Computed values

| formula | symmetry | theory | remark | result |
|---|---|---|---|---|
| Co24Fe7Mg | #221 | r2SCAN | - | unit-cell volume 358.4 Å³; number of formula units Z 1; volume per atom 11.20 Å³ |
| CdPbSTe | #160 | r2SCAN | - | volume of the conventional unit cell (hexagonal axes, 12 atoms) 326.2 Å³; volume per atom 27.18 Å³ |
| Hf3TiS4Se4 | Pm | rVV10 | - | unit cell volume 283.1 Å³; number of atoms in the cell 12 |
| Ca2Fe2NSi2 | #12 | r2SCAN | - | volume of the conventional unit cell 225.0 Å³; number of atoms in the cell 14 |
| Ge3Pb4Sn | #156 | vdW-DF2 | - | unit cell volume 312.7 Å³; number of formula units Z 1 |
| CdZnS2 | Pna21 | r2SCAN+rVV10 | - | unit cell volume 352.0 Å³; number of atoms in the cell 16 |
| CO6SeSr2 | #6 | r2SCAN | - | volume of the conventional unit cell 142.2 Å³; number of formula units Z 1; volume per atom 14.22 Å³ |
| AgBi4Pd8Y3 | #139 | r2SCAN | - | unit cell volume 655.6 Å³; number of formula units Z 2 |
| V4ZnGeC2 | P-6m2 | rSCAN | - | cell volume V 94.54 Å³; number of atoms in the cell 8 |
| rocksalt gallium arsenide | #225 | MACE-MPA-0 (machine-learned potential) | - | volume of the unit cell (Z = 4) 151.6 Å³ |
| FeO7P3 | #20 | PBEsol | not the ground state; doubtful | cell volume (44 atoms) 442.1 Å³ |
| As4BGa3 | #8 | PBEsol | - | unit cell volume (Z = 2) 326.7 Å³; volume per atom 20.42 Å³ |
| Li4NH | I41/a | r2SCAN | - | unit-cell volume 229.4 Å³; number of formula units Z 4 |
| BaO6RuSrTi | #131 | PBE | - | volume of the unit cell 251.9 Å³; number of atoms in the cell 20 |
| BaCdSbF | P4/nmm | r2SCAN | - | cell volume (8 atoms) 208.5 Å³; volume per atom 26.07 Å³ |
| IrSnZr2 | #11 | r2SCAN | - | cell volume V (8 atoms) 170.8 Å³; volume per atom 21.35 Å³ |
| C4MoSi3 | #8 | HSE06 | - | unit cell volume 175.0 Å³; number of atoms in the cell 16; volume per atom 10.93 Å³ |
| SrV12Mn16 | I-42m | PBE | - | cell volume V 754.0 Å³; number of formula units Z 2; volume per atom 13.00 Å³ |
| MoReS2Te2 | #44 | PET-MAD-S 1.6 (machine-learned potential) | - | unit cell volume 524.6 Å³; number of atoms in the cell 24; volume per atom 21.86 Å³ |
| HgP2Rb4S8 | #2 | r2SCAN+rVV10 | - | conventional cell volume (Z = 1) 416.4 Å³ |
| MoPb2 | #140 | r2SCAN | - | cell volume V 272.9 Å³; number of formula units Z 4; volume per atom 22.74 Å³ |
| Sc3H2S2 | R-3m | r2SCAN | - | unit cell volume (hexagonal axes) 293.4 Å³; number of formula units Z 3; volume per atom 13.97 Å³ |
| Lu2Si2O7 | C2/m | PET-MAD-S 1.6 (machine-learned potential) | - | conventional cell volume 275.0 Å³; number of formula units Z 2 |
| B2InLa2N2Ni | #115 | HSE06 | - | unit cell volume (8 atoms) 115.8 Å³ |
| NbAs | I41md | PBE | - | conventional cell volume 141.5 Å³; number of atoms in the cell 8 |
| Ca2In3Y2 | #166 | r2SCAN | - | conventional cell volume (hexagonal axes) 638.8 Å³; number of atoms in the cell 21 |
| HfNbNi2 | P4/nmm | r2SCAN | - | unit cell volume 121.0 Å³; number of formula units Z 2 |
| orthorhombic lanthanum vanadite | - | HSE06 | - | unit cell volume (20 atoms) 240.8 Å³; volume per atom 12.04 Å³ |
| Li4PCl | I41/amd | r2SCAN | - | volume of the unit cell (Z = 4) 412.3 Å³ |
| F3Li2N3Nb2 | #5 | PBE | - | volume of the conventional unit cell (20 atoms) 244.6 Å³ |
| GeLi2N2 | #139 | r2SCAN | - | volume of the unit cell 147.7 Å³; number of formula units Z 2 |
| In2Bi | P63/mmc | PBE | - | cell volume V (6 atoms) 176.9 Å³ |